First-principles data

formula & symmetry & method & remark & Pugh's ductility index (B/G) & longitudinal acoustic velocity [km/s] & transverse wave speed cT [km/s] & mean sound speed [km/s] & Debye temperature [K] & κ_min [W/mK] & measured \\
\hline
Zr6PdAs2 & P-62m & DFT-r2SCAN & metallic, and in good metals electrons carry most of the heat & 1.97 & 5.43 & 2.99 & 3.33 & 365 & 0.86 & - \\
Ti2Pd3In & P-3m1, trigonal & DFT-r2SCAN & metallic, and in good metals electrons carry most of the heat & 4.49 & 4.68 & 1.94 & 2.20 & 258 & 0.74 & - \\
Sr2RuPt3Ge4 & P-4m2, tetragonal & DFT-r2SCAN & metallic, and in good metals electrons carry most of the heat & 2.31 & 4.30 & 2.25 & 2.52 & 280 & 0.68 & - \\
Zr3Sn2S8 & C2/m, monoclinic & r²SCAN+rVV10 & - & 2.49 & 4.43 & 2.26 & 2.54 & 260 & 0.59 & - \\
Zr3Pt3ZnAl2 & Amm2, orthorhombic & DFT-r2SCAN & metallic, and in good metals electrons carry most of the heat & 3.04 & 4.81 & 2.30 & 2.59 & 296 & 0.77 & - \\
Fr2NaBiBr6 & Fm-3m, cubic & r²SCAN+rVV10 & - & 1.82 & 2.59 & 1.46 & 1.62 & 145 & 0.28 & - \\
Fe(NH3)2C2O4 & C2/c, monoclinic & r²SCAN+U+rVV10 & - & 4.23 & 4.07 & 1.73 & 1.95 & 268 & 0.89 & - \\
Hf2TaN4 & Fd-3m, cubic & DFT-r2SCAN & metallic, and in good metals electrons carry most of the heat & 2.29 & 5.96 & 3.14 & 3.51 & 447 & 1.2 & - \\
BiFe2SnO6 & P1, triclinic & r²SCAN+U & - & 2.65 & 5.59 & 2.80 & 3.14 & 405 & 1.2 & - \\
Cs3In2Br9 & P63/mmc & r²SCAN+rVV10 & - & 1.90 & 2.38 & 1.32 & 1.48 & 135 & 0.26 & - \\
dicopper tin trisulfide & Imm2, orthorhombic & DFT-r2SCAN & - & 2.52 & 4.91 & 2.50 & 2.80 & 307 & 0.75 & Cu2SnS3 (high-temperature cubic, F-43m): longitudinal speed of sound 4.95 km/s (polycrystal, ultrasonic); Cu2SnS3 (phase not stated): Debye temperature 214 K \\
La2MgAg2 & P4/mbm, tetragonal & DFT-r2SCAN & metallic, and in good metals electrons carry most of the heat & 3.63 & 3.39 & 1.52 & 1.71 & 168 & 0.39 & - \\
C7H8N2O2 & P-1, triclinic & r²SCAN+rVV10 & - & 2.17 & 3.67 & 1.96 & 2.19 & 312 & 0.97 & - \\
Ti7P4 & C2/m, monoclinic & DFT-r2SCAN & metallic, and in good metals electrons carry most of the heat & 1.82 & 7.71 & 4.34 & 4.83 & 585 & 1.5 & - \\
Hf2Pt9Ag & P4/mmm & DFT-r2SCAN & metallic, and in good metals electrons carry most of the heat & 2.72 & 4.25 & 2.11 & 2.37 & 281 & 0.74 & - \\
Sc3PdIn3Ge2 & P-62m & DFT-r2SCAN & metallic, and in good metals electrons carry most of the heat & 2.56 & 4.54 & 2.30 & 2.58 & 283 & 0.69 & - \\